Fe2Ge4SeTe5 (C2/m) | SevenNet-0 (machine-learned potential) | cell volume V: 549.4 Å³ | number of formula units Z: 2 | volume per atom: 22.89 Å³
Cu2MgY2 (Cmmm) | r2SCAN | cell volume V: 219.1 Å³ | number of formula units Z: 2 | volume per atom: 21.91 Å³
Pt2MnTa (P4/mmm) | r2SCAN | cell volume V (4 atoms): 61.84 Å³
Y5N4 (R-3m) | r2SCAN+D3(BJ)-ATM | cell volume V (hexagonal axes): 448.6 Å³ | number of formula units Z: 3 | volume per atom: 16.62 Å³
MnPSe3 (R-3) | r2SCAN+D4 | cell volume V (hexagonal axes): 706.8 Å³ | number of atoms in the cell: 30
PtIr2Sc4 (R-3m) | r2SCAN+SOC | cell volume V (hexagonal axes, 21 atoms): 394.3 Å³
MnNi3Co2 (Amm2) | MEAM (force field) | cell volume V: 134.5 Å³ | number of atoms in the cell: 12
Zr2TiBi (Cmcm) | r2SCAN (remark: doubtful: it relaxed to a cell whose proportions differ from the given one's by over 8%) | cell volume V: 366.5 Å³ | number of atoms in the cell: 16
ZnLaMg2Sb3 (P6_3/mmc) | HSE06 | cell volume V: 422.3 Å³ | number of formula units Z: 2 | volume per atom: 30.16 Å³
PtMn2W (P4/mmm) | TM (remark: doubtful) | cell volume V (4 atoms): 54.36 Å³
TiVMnFe (P4mm) | SevenNet-0 (machine-learned potential) | cell volume V: 49.00 Å³ | number of atoms in the cell: 4
Ru3TiO8 (C2/m) | LDA | cell volume V: 243.3 Å³ | number of atoms in the cell: 24
Pa2Sb (I4/mmm) | r2SCAN | cell volume V (Z = 4): 320.0 Å³
Mo2W2TiTa (I4/mmm) | MACE-MPA-0 (machine-learned potential) | cell volume V (Z = 4): 391.1 Å³
Cu3Fe3Ge2S10 (P1) | r2SCAN | cell volume V (Z = 1): 355.0 Å³
AlGaN2 (Cm) | LDA | cell volume V: 171.1 Å³ | number of formula units Z: 4
BaMgBe2B2O6F2 (P-3c1) | r2SCAN | cell volume V (Z = 2): 280.3 Å³
Sc16HgSr7Se32 (Cm) | HSEsol | cell volume V (112 atoms): 2962 Å³
AlRuW (P3_112) | HSE06 | cell volume V: 129.7 Å³ | number of formula units Z: 3
NbTa4C4 (I4/m) | r2SCAN | cell volume V: 218.9 Å³ | number of formula units Z: 2 | volume per atom: 12.16 Å³
ordered In0.5Ga0.5As0.5Sb0.5 (P4mm) | PBEsol | cell volume V: 100.7 Å³ | number of atoms in the cell: 4 | volume per atom: 25.18 Å³
SnIn2ZnO6 (R-3) | r2SCAN | cell volume V (hexagonal axes, 30 atoms): 370.8 Å³ | volume per atom: 12.36 Å³
Ca2YBiO6 (R3) | r2SCAN | cell volume V (hexagonal axes): 427.8 Å³ | number of formula units Z: 3 | volume per atom: 14.26 Å³
Sr2H3Br (P-3m1) | r2SCAN | cell volume V: 108.4 Å³ | number of atoms in the cell: 6
InAl4Sb2P3 (Cm) | r2SCAN | cell volume V (20 atoms): 494.4 Å³ | volume per atom: 24.72 Å³
RuAlBa2O6 (R-3m) | r2SCAN | cell volume V (hexagonal axes): 747.6 Å³ | number of formula units Z: 6
In4BiLa3O12 (Pm) | SevenNet-0 (machine-learned potential) | cell volume V: 288.8 Å³ | number of atoms in the cell: 20 | volume per atom: 14.44 Å³
TlMnNb6 (Pm-3) | HSE06 | cell volume V (8 atoms): 138.3 Å³
Hf3MoRu2 (P4/mmm) | MACE-MPA-0 (machine-learned potential) | cell volume V (6 atoms): 105.4 Å³
Al2PtBa2 (R-3m) | r2SCAN | cell volume V (hexagonal axes): 497.2 Å³ | number of atoms in the cell: 15 | volume per atom: 33.14 Å³
Ba2SrSeO6 (R-3) | PBEsol | cell volume V (hexagonal axes, 30 atoms): 435.7 Å³
Na3Cl2I (P-6m2) | LDA | cell volume V (6 atoms): 144.9 Å³ | volume per atom: 24.15 Å³